Calculated properties

With PBE+D3, we obtain for CeIr2 (space group Fd-3m) a cell volume V (24 atoms) of 430.3 Å³ and a volume per atom of 17.93 Å³.

Calculations on SnFe₃ (space group P6₃/mmc) with PBEsol yield a cell volume V (8 atoms) of 105.4 Å³.

Calculations on MgAlAsO (space group Pca21) with PBEsol yield a cell volume V of 264.5 Å³, a number of atoms in the cell of 16 and a volume per atom of 16.53 Å³.

With PET-OMat-S (machine-learned potential), we obtain for Bi3RuTi2O9 (space group C2/m) a cell volume V (30 atoms) of 389.7 Å³.

With PET-MAD-S 1.6 (machine-learned potential), we obtain for ZnBeS₂ (space group P4̄m2) a cell volume V of 67.67 Å³ and a number of atoms in the cell of 4.

Calculations on Mo₂TaTe₆ (space group C2/m) with r²SCAN+rVV10 yield a cell volume V (18 atoms) of 476.3 Å³.

Calculations on Sn₂MgBeP₄ (space group I4̄2m) with PET-OMat-S+D3(BJ) (machine-learned potential) yield a cell volume V (Z = 2) of 348.5 Å³.

Calculations on Al₅In₃N₈ (space group P3m1) with r2SCAN yield a cell volume V of 196.4 Å³ and a number of formula units Z of 1.

Calculations on WNaSbO₆ (space group P2₁) with r2SCAN yield a cell volume V (18 atoms) of 217.6 Å³.

Calculations on SnSi₃C₂Ge₂ (space group P3m1) with rev-vdW-DF2 yield a cell volume V (8 atoms) of 131.3 Å³ and a volume per atom of 16.41 Å³.

With MACE-MPA-0+D3(BJ) (machine-learned potential), we obtain for In2Ga2B4As5P3 (space group P1) a cell volume V of 286.1 Å³ and a number of atoms in the cell of 16.

With SevenNet-0 (machine-learned potential), we obtain for La4Au3Zn (space group Pmm2) a cell volume V (8 atoms) of 225.0 Å³ and a volume per atom of 28.13 Å³.